Calculated properties

We ran r²SCAN on Nb6WPt (I4/mmm) and found that its enthalpy of formation is -0.17 eV/atom.
When MgCd2SnO4 (Imm2) is calculated with rev-vdW-DF2, the enthalpy of formation is -1.38 eV/atom.
We ran r2SCAN+U on Li2MgNiF6 (R3) and found that its enthalpy of formation is -3.11 eV/atom.
We ran GGA-PBEsol on Mg2NbPd2Au (I4/mmm) and found that its enthalpy of formation is -0.51 eV/atom.
When In2Al2NAs3 (Amm2) is calculated with r²SCAN, the enthalpy of formation is -0.39 eV/atom.
We ran HSE on La5P3Te (R3m) and found that its enthalpy of formation is -1.63 eV/atom.
When Ba3ZnGa4 (Pmmn) is calculated with r²SCAN, the enthalpy of formation is -0.46 eV/atom.
We ran r²SCAN on Mg2Ag8Al (Immm) and found that its enthalpy of formation is -0.05 eV/atom.
We ran r2SCANh on Ti15Sn4WO40 (P1) and found that its enthalpy of formation is -2.96 eV/atom.
We ran r²SCAN on Cr2VTe4 (Cm) and found that its enthalpy of formation is -0.49 eV/atom.
We ran r2SCAN+rVV10 on Na4HgSe3 (Cc) and found that its enthalpy of formation is -0.97 eV/atom.
We ran r²SCAN on Ti2VMoC4 (R-3m) and found that its enthalpy of formation is -0.64 eV/atom.
When K3Lu3Se4S2 (C2/m) is calculated with optB88-vdW (remark: doubtful: it includes the strain energy of another functional's geometry), the enthalpy of formation is -1.90 eV/atom.
When TaS2Br (Cmcm) is calculated with r2SCAN+rVV10, the enthalpy of formation is -1.04 eV/atom.
When KCaTi2O6 (P4/mmm) is calculated with r²SCAN, the enthalpy of formation is -2.97 eV/atom.
We ran r²SCAN on Li2As (P-62c) and found that its enthalpy of formation is -0.74 eV/atom.
We ran SCAN on Cs2SnHgBr6 (R-3) (remark: doubtful: it includes the strain energy of another functional's geometry) and found that its enthalpy of formation is -1.35 eV/atom.
When Mg4Sb2N (I4/mmm) is calculated with r²SCAN, the enthalpy of formation is -0.58 eV/atom.
We ran r2SCAN+rVV10 on AuBiSb (C2) and found that its enthalpy of formation is 0.02 eV/atom.
When FeSnO3F (Amm2) is calculated with r2SCAN+U, the enthalpy of formation is -2.01 eV/atom.
When PrFe4P12 (Im-3) is calculated with r2SCAN+D3, the enthalpy of formation is -0.60 eV/atom.
We ran DFT-LDA on Ir3Pb4 (R-3m) (remark: doubtful: it includes the strain energy of another functional's geometry) and found that its enthalpy of formation is 0.37 eV/atom.
When V2OTe2 (I4/mmm) is calculated with r2SCAN+rVV10, the enthalpy of formation is -1.26 eV/atom.
We ran r²SCAN on La3IrO (Pnma) and found that its enthalpy of formation is -1.63 eV/atom.
We ran vdW-DF3-opt2 on InP (P4_2/mnm) (remark: doubtful: it includes the strain energy of another functional's geometry) and found that its enthalpy of formation is -0.12 eV/atom. In the lab, InP (F-43m) shows a formation enthalpy of -88.7 kJ/mol (298 K).
When Ta3Al2C (P4132) is calculated with DFT-LDA, the enthalpy of formation is -0.50 eV/atom.
We ran r²SCAN on RhPd2Pt8 (C2/m) and found that its enthalpy of formation is -0.03 eV/atom.
We ran r²SCAN on SrLaAg2 (Amm2) and found that its enthalpy of formation is -0.25 eV/atom.
We ran r²SCAN on Y3Rh2Ga3 (Cmcm) and found that its enthalpy of formation is -0.87 eV/atom.
We ran r2SCAN+rVV10 on MgGe3Se6 (R3) and found that its enthalpy of formation is -0.48 eV/atom.
We ran SevenNet-0 (machine-learned potential) on Fe5B2 (Cmmm) and found that its enthalpy of formation is -0.23 eV/atom.
We ran r²SCAN on Li3InPu3S8 (R-3m) and found that its enthalpy of formation is -1.66 eV/atom.